First-principles data

Q: What does r2SCAN give for Ag₅Ba₅Zn₂ in C2/m?
A: The plasma frequency is 2.76 eV, the rms Fermi velocity is 3.74 ×10⁵ m/s, the resistivity times mean free path is 26.5 ×10⁻¹⁶ Ω m², the lowest plasma frequency is 2.61 eV, the highest plasma frequency is 2.95 eV and the resistivity times mean free path along best axis is 23.3 ×10⁻¹⁶ Ω m².

Q: What does r2SCAN give for Ga₈Mg₂Zn in P4/mmm?
A: The plasma frequency is 8.17 eV, the rms Fermi velocity is 12.0 ×10⁵ m/s, the resistivity times mean free path is 9.26 ×10⁻¹⁶ Ω m², the lowest plasma frequency is 7.63 eV, the highest plasma frequency is 8.42 eV and the resistivity times mean free path along best axis is 8.78 ×10⁻¹⁶ Ω m².

Task: estimate the r2SCAN+rVV10 result for NdSeTe₂ in Cmcm.
Answer: plasma frequency 6.46 eV, rms Fermi velocity 16.9 ×10⁵ m/s, resistivity times mean free path 20.0 ×10⁻¹⁶ Ω m², lowest plasma frequency 0.37 eV, highest plasma frequency 8.04 eV and resistivity times mean free path along best axis 12.9 ×10⁻¹⁶ Ω m²

Q: What does r2SCAN give for Ga₄Rh₂RuSr in R3̄m?
A: The plasma frequency is 3.57 eV, the rms Fermi velocity is 5.94 ×10⁵ m/s, the resistivity times mean free path is 25.6 ×10⁻¹⁶ Ω m², the lowest plasma frequency is 1.05 eV, the highest plasma frequency is 4.31 eV and the resistivity times mean free path along best axis is 18.0 ×10⁻¹⁶ Ω m².

Q: What does r2SCAN give for Co₂Pd in I4/mmm?
A: The plasma frequency is 6.90 eV, the rms Fermi velocity is 5.31 ×10⁵ m/s, the resistivity times mean free path is 6.80 ×10⁻¹⁶ Ω m², the lowest plasma frequency is 6.60 eV, the highest plasma frequency is 7.05 eV and the resistivity times mean free path along best axis is 6.15 ×10⁻¹⁶ Ω m².

Task: estimate the r2SCAN+rVV10 result for La4AsPSe2 in P2/m.
Answer: plasma frequency 3.90 eV, rms Fermi velocity 6.51 ×10⁵ m/s, resistivity times mean free path 22.1 ×10⁻¹⁶ Ω m², lowest plasma frequency 3.77 eV, highest plasma frequency 4.07 eV and resistivity times mean free path along best axis 20.6 ×10⁻¹⁶ Ω m²

Task: estimate the r2SCAN result for Mg₉Sc₂Sr in R3̄m.
Answer: plasma frequency 3.52 eV, rms Fermi velocity 4.01 ×10⁵ m/s, resistivity times mean free path 17.5 ×10⁻¹⁶ Ω m² and spin polarisation of current -23 %

Q: What does r2SCAN give for Ge₂Pd₂Pt in Cmc2₁?
A: The plasma frequency is 4.11 eV, the rms Fermi velocity is 5.91 ×10⁵ m/s, the resistivity times mean free path is 18.3 ×10⁻¹⁶ Ω m², the lowest plasma frequency is 2.84 eV, the highest plasma frequency is 4.86 eV and the resistivity times mean free path along best axis is 13.3 ×10⁻¹⁶ Ω m².

Task: estimate the r2SCAN+rVV10 result for BaRuSb2 in Cmcm.
Answer: plasma frequency 3.63 eV, rms Fermi velocity 4.85 ×10⁵ m/s, resistivity times mean free path 19.0 ×10⁻¹⁶ Ω m², lowest plasma frequency 2.94 eV, highest plasma frequency 4.20 eV and resistivity times mean free path along best axis 15.3 ×10⁻¹⁶ Ω m²

Q: What does r2SCAN give for IrPdGe2 in P21/m?
A: The plasma frequency is 3.82 eV, the rms Fermi velocity is 6.64 ×10⁵ m/s, the resistivity times mean free path is 24.3 ×10⁻¹⁶ Ω m², the lowest plasma frequency is 2.81 eV, the highest plasma frequency is 5.10 eV and the resistivity times mean free path along best axis is 14.1 ×10⁻¹⁶ Ω m².

Task: estimate the r2SCAN result for Cu₂La₅Zn₅ in C2/m.
Answer: plasma frequency 2.66 eV, rms Fermi velocity 2.68 ×10⁵ m/s, resistivity times mean free path 20.1 ×10⁻¹⁶ Ω m², lowest plasma frequency 2.25 eV, highest plasma frequency 3.23 eV and resistivity times mean free path along best axis 14.3 ×10⁻¹⁶ Ω m²

Task: estimate the r2SCAN result for AgIn₂La₂ in C2/m.
Answer: plasma frequency 2.35 eV, rms Fermi velocity 2.82 ×10⁵ m/s, resistivity times mean free path 27.3 ×10⁻¹⁶ Ω m², lowest plasma frequency 1.89 eV, highest plasma frequency 2.81 eV and resistivity times mean free path along best axis 20.3 ×10⁻¹⁶ Ω m²

Q: What does r2SCAN give for IrRhTa₆ in Pm3̄?
A: The plasma frequency is 3.82 eV, the rms Fermi velocity is 5.45 ×10⁵ m/s and the resistivity times mean free path is 18.6 ×10⁻¹⁶ Ω m².

Q: What does r2SCAN give for Co₂IrRu in I4̄m2?
A: The plasma frequency is 5.48 eV, the rms Fermi velocity is 3.56 ×10⁵ m/s, the resistivity times mean free path is 6.56 ×10⁻¹⁶ Ω m², the lowest plasma frequency is 5.12 eV, the highest plasma frequency is 5.65 eV and the resistivity times mean free path along best axis is 6.13 ×10⁻¹⁶ Ω m².

Q: What does r2SCAN give for LiLuSn in P63mc?
A: The plasma frequency is 2.10 eV, the rms Fermi velocity is 4.50 ×10⁵ m/s, the resistivity times mean free path is 53.2 ×10⁻¹⁶ Ω m², the lowest plasma frequency is 1.84 eV, the highest plasma frequency is 2.21 eV and the resistivity times mean free path along best axis is 50.1 ×10⁻¹⁶ Ω m².

Task: estimate the r2SCAN result for NbWMo in P3m1.
Answer: plasma frequency 7.63 eV, rms Fermi velocity 9.12 ×10⁵ m/s, resistivity times mean free path 7.98 ×10⁻¹⁶ Ω m², lowest plasma frequency 7.54 eV, highest plasma frequency 7.80 eV and resistivity times mean free path along best axis 7.70 ×10⁻¹⁶ Ω m²

Task: estimate the r2SCAN result for Ge₂Pt₂RhY in P3̄m1.
Answer: plasma frequency 5.23 eV, rms Fermi velocity 6.73 ×10⁵ m/s, resistivity times mean free path 13.2 ×10⁻¹⁶ Ω m², lowest plasma frequency 2.96 eV, highest plasma frequency 6.06 eV and resistivity times mean free path along best axis 10.3 ×10⁻¹⁶ Ω m²

Task: estimate the r2SCAN result for InPd₂Zn₃ in P6/mmm.
Answer: plasma frequency 6.88 eV, rms Fermi velocity 8.79 ×10⁵ m/s, resistivity times mean free path 9.83 ×10⁻¹⁶ Ω m², lowest plasma frequency 6.23 eV, highest plasma frequency 8.03 eV and resistivity times mean free path along best axis 7.97 ×10⁻¹⁶ Ω m²

Q: What does r2SCAN give for LaNiRhY in Amm2?
A: The plasma frequency is 4.05 eV, the rms Fermi velocity is 4.92 ×10⁵ m/s, the resistivity times mean free path is 15.2 ×10⁻¹⁶ Ω m², the lowest plasma frequency is 3.69 eV, the highest plasma frequency is 4.31 eV and the resistivity times mean free path along best axis is 13.9 ×10⁻¹⁶ Ω m².

Task: estimate the r2SCAN result for AuGeSrZn₂ in I4mm.
Answer: plasma frequency 5.47 eV, rms Fermi velocity 9.05 ×10⁵ m/s, resistivity times mean free path 15.4 ×10⁻¹⁶ Ω m², lowest plasma frequency 4.89 eV, highest plasma frequency 6.47 eV and resistivity times mean free path along best axis 13.0 ×10⁻¹⁶ Ω m²

Task: estimate the r2SCAN result for Ca₅Zn₃ in P4/mmm.
Answer: plasma frequency 4.68 eV, rms Fermi velocity 5.46 ×10⁵ m/s, resistivity times mean free path 14.0 ×10⁻¹⁶ Ω m², lowest plasma frequency 4.65 eV, highest plasma frequency 4.70 eV and resistivity times mean free path along best axis 13.8 ×10⁻¹⁶ Ω m²

Task: estimate the r2SCAN result for Ca2RuAgN in P4/mmm.
Answer: plasma frequency 4.81 eV, rms Fermi velocity 6.62 ×10⁵ m/s, resistivity times mean free path 14.6 ×10⁻¹⁶ Ω m², lowest plasma frequency 2.84 eV, highest plasma frequency 7.29 eV and resistivity times mean free path along best axis 6.52 ×10⁻¹⁶ Ω m²

Task: estimate the r2SCAN result for Co₃La₂ in Cmce.
Answer: plasma frequency 2.20 eV, rms Fermi velocity 2.32 ×10⁵ m/s, resistivity times mean free path 25.3 ×10⁻¹⁶ Ω m², lowest plasma frequency 1.30 eV, highest plasma frequency 2.61 eV and resistivity times mean free path along best axis 18.6 ×10⁻¹⁶ Ω m²

Task: estimate the r2SCAN result for Ga₁₃Nb₅ in Cmmm.
Answer: plasma frequency 2.80 eV, rms Fermi velocity 4.05 ×10⁵ m/s, resistivity times mean free path 28.7 ×10⁻¹⁶ Ω m², lowest plasma frequency 2.05 eV, highest plasma frequency 3.38 eV and resistivity times mean free path along best axis 21.4 ×10⁻¹⁶ Ω m²

Task: estimate the r2SCAN result for GeNi₂Zr in Cmcm.
Answer: plasma frequency 3.85 eV, rms Fermi velocity 3.56 ×10⁵ m/s, resistivity times mean free path 12.6 ×10⁻¹⁶ Ω m², lowest plasma frequency 2.70 eV, highest plasma frequency 4.60 eV and resistivity times mean free path along best axis 9.65 ×10⁻¹⁶ Ω m²

Task: estimate the r2SCAN result for Sc₂Sn₃Zn₃ in Pmmm.
Answer: plasma frequency 5.33 eV, rms Fermi velocity 7.40 ×10⁵ m/s, resistivity times mean free path 13.8 ×10⁻¹⁶ Ω m², lowest plasma frequency 5.21 eV, highest plasma frequency 5.55 eV and resistivity times mean free path along best axis 12.5 ×10⁻¹⁶ Ω m²

Task: estimate the r2SCAN result for CrGaMn in I4mm.
Answer: plasma frequency 3.59 eV, rms Fermi velocity 3.56 ×10⁵ m/s, resistivity times mean free path 14.6 ×10⁻¹⁶ Ω m², lowest plasma frequency 2.38 eV, highest plasma frequency 4.07 eV and resistivity times mean free path along best axis 11.6 ×10⁻¹⁶ Ω m²

Q: What does r2SCAN give for AlCaSn₂ in I4/mmm?
A: The plasma frequency is 4.50 eV, the rms Fermi velocity is 8.18 ×10⁵ m/s, the resistivity times mean free path is 22.1 ×10⁻¹⁶ Ω m², the lowest plasma frequency is 1.65 eV, the highest plasma frequency is 5.39 eV and the resistivity times mean free path along best axis is 15.7 ×10⁻¹⁶ Ω m².

Q: What does r2SCAN give for TaRuPdPt in Pmmm?
A: The plasma frequency is 4.50 eV, the rms Fermi velocity is 4.19 ×10⁵ m/s, the resistivity times mean free path is 11.6 ×10⁻¹⁶ Ω m², the lowest plasma frequency is 3.85 eV, the highest plasma frequency is 5.55 eV and the resistivity times mean free path along best axis is 6.99 ×10⁻¹⁶ Ω m².

Q: What does r2SCAN give for Ni₅PtSn₂ in I4/mmm?
A: The plasma frequency is 1.78 eV, the rms Fermi velocity is 1.94 ×10⁵ m/s, the resistivity times mean free path is 32.5 ×10⁻¹⁶ Ω m², the lowest plasma frequency is 1.78 eV, the highest plasma frequency is 1.79 eV and the resistivity times mean free path along best axis is 30.1 ×10⁻¹⁶ Ω m².

Q: What does r2SCAN give for Zr2Ir4Zn3 in C2/m?
A: The plasma frequency is 3.37 eV, the rms Fermi velocity is 4.24 ×10⁵ m/s, the resistivity times mean free path is 20.1 ×10⁻¹⁶ Ω m², the lowest plasma frequency is 3.04 eV, the highest plasma frequency is 3.67 eV and the resistivity times mean free path along best axis is 17.4 ×10⁻¹⁶ Ω m².

Task: estimate the r2SCAN result for Ge₃Nd₂Zn₆ in P6̄2m.
Answer: plasma frequency 1.80 eV, rms Fermi velocity 4.25 ×10⁵ m/s, resistivity times mean free path 70.8 ×10⁻¹⁶ Ω m², lowest plasma frequency 1.64 eV, highest plasma frequency 2.07 eV and resistivity times mean free path along best axis 56.7 ×10⁻¹⁶ Ω m²